Calculated properties

Compound	Space group	Theory	Result
WRe5Ga6Si6	Pmm2, #25	r2SCAN	unit-cell volume (18 atoms) 246.8 Å³
hexagonal GST225	P-3m1, #164	LDA	volume of the unit cell (Z = 1) 252.5 Å³